When a two-dimensional (2D) nanosheet of F2O6P2Ti (P-3, #147) (N = 2 layers) is calculated with vdW-DF3-opt2, the cleavage energy is 0.21 J/m².

When CrS8V3 (P-6m2, #187) is calculated with r²SCAN+rVV10, the elastic constant (C11) is 190 GPa, the elastic constant (C12) is 59.2 GPa, the elastic constant (C13) is 11.6 GPa, the elastic constant (C33) is 38.8 GPa and the elastic constant (C44) is 11.2 GPa.

We ran PBEsol on AlFe3Pt12 (P4/mmm, #123) (under biaxial strain of +2.25% in the (001) plane) and found that its lattice constant a is 3.956 Å, its lattice constant c is 14.95 Å, its density is 17.99 g/cm³, its mean distance to the nearest neighbour is 2.714 Å, its shortest distance from Fe to its first shell of neighbours is 2.705 Å and its longest distance from Fe to its first shell of neighbours is 2.798 Å.

We ran HSE06 + SOC on the zinc oxide/CdZnO (Cd fraction 0.25) interface grown on ZnO(10−10) (remark: this method failed a lab check: barrier for holes) and found that its hole barrier from the first layer into the second is -0.0344 eV.

We ran r²SCAN on Ni4P16W (C2/c, #15) and found that its resistivity times mean free path along worst axis is 54.8 ×10⁻¹⁶ Ω m².

When BaIn2O7Pr2 (P4_2/mnm, #136) is calculated with r²SCAN shifted to the HSE06 gap, the refractive index at long wavelengths is 2.01, the electronic permittivity is 4.05, the refractive index at 589 nm is 2.06, the birefringence at long wavelengths is 0.016, the birefringence at 589 nm is 0.017 and the Abbe number is 34.

We ran optB86b-vdW on LiGe3AsTe5 (Cm) and found that its density is 5.90 g/cm³ and its energy above competing phases is 15 meV/atom.

We ran PBEsol on the (10-10) Au2LaMgZn2 surface (P-3m1, #164) (3.9 Å thick layer) and found that its surface energy is 1.27 J/m².

We ran B3LYP on gamma-Ge3N4 (with r2SCAN cell and atomic positions) and found that its calculated least direct gap is 3.91 eV.

We ran r²SCAN on Mg3PtRh2 (P-3m1, #164) and found that its absorption of a small sphere in water (400 to 700 nm) is 23 μm²/μm³ and its absorption of a small sphere in water (700 to 1350 nm) is 5.7 μm²/μm³.

We ran HISS on CN4Sr4 (Pnma, #62) and found that its calculated band gap by HISS is 2.54 eV and its calculated excess of the least direct gap over the band gap by HISS is 0.15 eV.

When Ba2MoO8W (P2/c, #13) ((2+2) SL) is calculated with PBEsol, the mean electron mass is 2.13 electron masses.